First-principles data

VOCl (vanadium(III) oxychloride) in Pmmn | r2SCAN+U+rVV10 | vibrational entropy (50 K) 4.8 J/(mol K) | vibrational entropy (100 K) 16.8 J/(mol K) | vibrational entropy (200 K) 43.5 J/(mol K) | vibrational entropy (298 K) 65.7 J/(mol K) | vibrational entropy (600 K) 112.2 J/(mol K) | vibrational entropy (1000 K) 149.1 J/(mol K) [measured: standard entropy = 75 J/(mol K) (orthorhombic)]
Au₃Lu₃Sb₄ in I4̄3d | r²SCAN | vibrational entropy (50 K) 84 J/(mol K) | vibrational entropy (100 K) 205 J/(mol K) | vibrational entropy (200 K) 360 J/(mol K) | vibrational entropy (298 K) 457 J/(mol K) | vibrational entropy (600 K) 629 J/(mol K) | vibrational entropy (1000 K) 756 J/(mol K)
Ni₃Nb₃C in Fd3̄m | r²SCAN | vibrational entropy (50 K) 15.4 J/(mol K) | vibrational entropy (100 K) 61.6 J/(mol K) | vibrational entropy (200 K) 142.8 J/(mol K) | vibrational entropy (298 K) 200.9 J/(mol K) | vibrational entropy (600 K) 314.3 J/(mol K) | vibrational entropy (1000 K) 401.1 J/(mol K)
BeHgTe₂ in Pna2₁ | r2SCAN+rVV10 | vibrational entropy (50 K) 33.6 J/(mol K) | vibrational entropy (100 K) 71.2 J/(mol K) | vibrational entropy (200 K) 122.8 J/(mol K) | vibrational entropy (298 K) 158.0 J/(mol K) | vibrational entropy (600 K) 224.0 J/(mol K) | vibrational entropy (1000 K) 274.0 J/(mol K)
VYF₅ in C2/c | r2SCAN+U | vibrational entropy (50 K) 14.0 J/(mol K) | vibrational entropy (100 K) 51.1 J/(mol K) | vibrational entropy (200 K) 122.5 J/(mol K) | vibrational entropy (298 K) 178.5 J/(mol K) | vibrational entropy (600 K) 289.8 J/(mol K) | vibrational entropy (1000 K) 376.6 J/(mol K)
Cu₂Li₂TeO₆ in C2/m | r²SCAN | vibrational entropy (50 K) 12 J/(mol K) | vibrational entropy (100 K) 46 J/(mol K) | vibrational entropy (200 K) 129 J/(mol K) | vibrational entropy (298 K) 204 J/(mol K) | vibrational entropy (600 K) 368 J/(mol K) | vibrational entropy (1000 K) 503 J/(mol K)
AlInN₂ in I4̄2d | r²SCAN | vibrational entropy (50 K) 3.6 J/(mol K) | vibrational entropy (100 K) 14.8 J/(mol K) | vibrational entropy (200 K) 40.0 J/(mol K) | vibrational entropy (298 K) 63.6 J/(mol K) | vibrational entropy (600 K) 120.0 J/(mol K) | vibrational entropy (1000 K) 168.0 J/(mol K)
AlNi₂Zr₂Sb in I4̄2d | r²SCAN | vibrational entropy (50 K) 9.6 J/(mol K) | vibrational entropy (100 K) 46.2 J/(mol K) | vibrational entropy (200 K) 118.8 J/(mol K) | vibrational entropy (298 K) 171.6 J/(mol K) | vibrational entropy (600 K) 271.8 J/(mol K) | vibrational entropy (1000 K) 347.4 J/(mol K)
Mn2NbO3(PO4) in Cm | r2SCAN+U | vibrational entropy (50 K) 15 J/(mol K) | vibrational entropy (100 K) 57 J/(mol K) | vibrational entropy (200 K) 143 J/(mol K) | vibrational entropy (298 K) 214 J/(mol K) | vibrational entropy (600 K) 371 J/(mol K) | vibrational entropy (1000 K) 502 J/(mol K)
MoLa₆O₁₂ in R3̄ | r²SCAN | vibrational entropy (50 K) 36 J/(mol K) | vibrational entropy (100 K) 127 J/(mol K) | vibrational entropy (200 K) 310 J/(mol K) | vibrational entropy (298 K) 456 J/(mol K) | vibrational entropy (600 K) 756 J/(mol K) | vibrational entropy (1000 K) 990 J/(mol K)
orthorhombic CsPbBr3 in Pnma | r2SCAN+rVV10 | vibrational entropy (50 K) 68.0 J/(mol K) | vibrational entropy (100 K) 138.0 J/(mol K) | vibrational entropy (200 K) 219.5 J/(mol K) | vibrational entropy (298 K) 268.5 J/(mol K) | vibrational entropy (600 K) 355.0 J/(mol K) | vibrational entropy (1000 K) 418.5 J/(mol K)
V₅KS₈ in Cm | r²SCAN | vibrational entropy (50 K) 22 J/(mol K) | vibrational entropy (100 K) 92 J/(mol K) | vibrational entropy (200 K) 245 J/(mol K) | vibrational entropy (298 K) 361 J/(mol K) | vibrational entropy (600 K) 591 J/(mol K) | vibrational entropy (1000 K) 766 J/(mol K)
SnPd₂Y in Fm3̄m | r²SCAN | vibrational entropy (50 K) 37.6 J/(mol K) | vibrational entropy (100 K) 85.6 J/(mol K) | vibrational entropy (200 K) 147.6 J/(mol K) | vibrational entropy (298 K) 186.0 J/(mol K) | vibrational entropy (600 K) 254.8 J/(mol K) | vibrational entropy (1000 K) 305.6 J/(mol K)
WMnMg₂O₆ in R3 | r2SCAN+U | vibrational entropy (50 K) 8 J/(mol K) | vibrational entropy (100 K) 36 J/(mol K) | vibrational entropy (200 K) 108 J/(mol K) | vibrational entropy (298 K) 175 J/(mol K) | vibrational entropy (600 K) 323 J/(mol K) | vibrational entropy (1000 K) 444 J/(mol K)
Cu₂AgSbS₄ in I4̄2m | r²SCAN | vibrational entropy (50 K) 46.4 J/(mol K) | vibrational entropy (100 K) 112.0 J/(mol K) | vibrational entropy (200 K) 214.4 J/(mol K) | vibrational entropy (298 K) 285.6 J/(mol K) | vibrational entropy (600 K) 420.0 J/(mol K) | vibrational entropy (1000 K) 520.8 J/(mol K)
Pb2OF2 in P42/nmc | r²SCAN | vibrational entropy (50 K) 29.0 J/(mol K) | vibrational entropy (100 K) 71.5 J/(mol K) | vibrational entropy (200 K) 136.0 J/(mol K) | vibrational entropy (298 K) 180.0 J/(mol K) | vibrational entropy (600 K) 263.5 J/(mol K) | vibrational entropy (1000 K) 326.5 J/(mol K)
MoPt in Pmma | r²SCAN | vibrational entropy (50 K) 4.6 J/(mol K) | vibrational entropy (100 K) 20.0 J/(mol K) | vibrational entropy (200 K) 47.0 J/(mol K) | vibrational entropy (298 K) 65.4 J/(mol K) | vibrational entropy (600 K) 99.2 J/(mol K) | vibrational entropy (1000 K) 124.4 J/(mol K)
BaCo₃P₄O₁₄ in P2₁/c | r2SCAN+U | vibrational entropy (50 K) 26 J/(mol K) | vibrational entropy (100 K) 97 J/(mol K) | vibrational entropy (200 K) 249 J/(mol K) | vibrational entropy (298 K) 378 J/(mol K) | vibrational entropy (600 K) 675 J/(mol K) | vibrational entropy (1000 K) 931 J/(mol K)
AlLaTe₃ in C2/m | r2SCAN+rVV10 | vibrational entropy (50 K) 38.5 J/(mol K) | vibrational entropy (100 K) 92.0 J/(mol K) | vibrational entropy (200 K) 164.0 J/(mol K) | vibrational entropy (298 K) 210.5 J/(mol K) | vibrational entropy (600 K) 295.5 J/(mol K) | vibrational entropy (1000 K) 358.5 J/(mol K)
Al₁₆Pd₇Zr₆ in Fm3̄m | r²SCAN | vibrational entropy (50 K) 52 J/(mol K) | vibrational entropy (100 K) 215 J/(mol K) | vibrational entropy (200 K) 542 J/(mol K) | vibrational entropy (298 K) 792 J/(mol K) | vibrational entropy (600 K) 1267 J/(mol K) | vibrational entropy (1000 K) 1630 J/(mol K)
Ni₄TbSi in Cmmm | r²SCAN | vibrational entropy (50 K) 13.2 J/(mol K) | vibrational entropy (100 K) 52.2 J/(mol K) | vibrational entropy (200 K) 125.4 J/(mol K) | vibrational entropy (298 K) 178.2 J/(mol K) | vibrational entropy (600 K) 277.8 J/(mol K) | vibrational entropy (1000 K) 353.4 J/(mol K)
ZnAgAsS₃ in Cc | r²SCAN | vibrational entropy (50 K) 32.4 J/(mol K) | vibrational entropy (100 K) 79.2 J/(mol K) | vibrational entropy (200 K) 154.8 J/(mol K) | vibrational entropy (298 K) 207.6 J/(mol K) | vibrational entropy (600 K) 307.2 J/(mol K) | vibrational entropy (1000 K) 382.8 J/(mol K)
BaHI (barium hydride iodide) in P4/nmm | r2SCAN+rVV10 | vibrational entropy (50 K) 22.2 J/(mol K) | vibrational entropy (100 K) 49.8 J/(mol K) | vibrational entropy (200 K) 83.1 J/(mol K) | vibrational entropy (298 K) 105.0 J/(mol K) | vibrational entropy (600 K) 150.0 J/(mol K) | vibrational entropy (1000 K) 186.3 J/(mol K)
HfMg₂O₄ in C2/m | r²SCAN | vibrational entropy (50 K) 7.0 J/(mol K) | vibrational entropy (100 K) 25.9 J/(mol K) | vibrational entropy (200 K) 74.9 J/(mol K) | vibrational entropy (298 K) 120.4 J/(mol K) | vibrational entropy (600 K) 224.0 J/(mol K) | vibrational entropy (1000 K) 308.7 J/(mol K)
TaTi₃C₄ in Pm3̄m | r²SCAN | vibrational entropy (50 K) 3.2 J/(mol K) | vibrational entropy (100 K) 20.0 J/(mol K) | vibrational entropy (200 K) 68.0 J/(mol K) | vibrational entropy (298 K) 116.0 J/(mol K) | vibrational entropy (600 K) 229.6 J/(mol K) | vibrational entropy (1000 K) 324.8 J/(mol K)
Rh₃Er₂Si in R3̄m | r²SCAN | vibrational entropy (50 K) 27.6 J/(mol K) | vibrational entropy (100 K) 82.2 J/(mol K) | vibrational entropy (200 K) 165.0 J/(mol K) | vibrational entropy (298 K) 220.2 J/(mol K) | vibrational entropy (600 K) 321.6 J/(mol K) | vibrational entropy (1000 K) 397.2 J/(mol K)
SrAl₂O₄ (strontium aluminate) in P6₃ | r²SCAN | vibrational entropy (50 K) 11.2 J/(mol K) | vibrational entropy (100 K) 35.7 J/(mol K) | vibrational entropy (200 K) 85.4 J/(mol K) | vibrational entropy (298 K) 128.8 J/(mol K) | vibrational entropy (600 K) 227.5 J/(mol K) | vibrational entropy (1000 K) 310.1 J/(mol K) [measured: SrAl2O4 (P21): standard entropy = 108.8 J/(mol K) (298 K)]
Na₂K₄SbAs in P6̄m2 | r2SCAN+rVV10 | vibrational entropy (50 K) 56.8 J/(mol K) | vibrational entropy (100 K) 150.4 J/(mol K) | vibrational entropy (200 K) 273.6 J/(mol K) | vibrational entropy (298 K) 350.4 J/(mol K) | vibrational entropy (600 K) 488.0 J/(mol K) | vibrational entropy (1000 K) 589.6 J/(mol K)
SnSCNF in Pnma | r2SCAN+rVV10 | vibrational entropy (50 K) 24.0 J/(mol K) | vibrational entropy (100 K) 59.0 J/(mol K) | vibrational entropy (200 K) 112.5 J/(mol K) | vibrational entropy (298 K) 150.5 J/(mol K) | vibrational entropy (600 K) 225.0 J/(mol K) | vibrational entropy (1000 K) 284.0 J/(mol K)
Mg2CoCr3S8 in R-3m | r²SCAN | vibrational entropy (50 K) 14 J/(mol K) | vibrational entropy (100 K) 70 J/(mol K) | vibrational entropy (200 K) 209 J/(mol K) | vibrational entropy (298 K) 321 J/(mol K) | vibrational entropy (600 K) 547 J/(mol K) | vibrational entropy (1000 K) 721 J/(mol K)
C1b SnPtMn | r²SCAN | vibrational entropy (50 K) 14.7 J/(mol K) | vibrational entropy (100 K) 43.5 J/(mol K) | vibrational entropy (200 K) 87.0 J/(mol K) | vibrational entropy (298 K) 115.2 J/(mol K) | vibrational entropy (600 K) 166.5 J/(mol K) | vibrational entropy (1000 K) 204.6 J/(mol K)
Na₂SrMgP₂O₈ in C2/c | r²SCAN | vibrational entropy (50 K) 17 J/(mol K) | vibrational entropy (100 K) 70 J/(mol K) | vibrational entropy (200 K) 179 J/(mol K) | vibrational entropy (298 K) 269 J/(mol K) | vibrational entropy (600 K) 465 J/(mol K) | vibrational entropy (1000 K) 630 J/(mol K)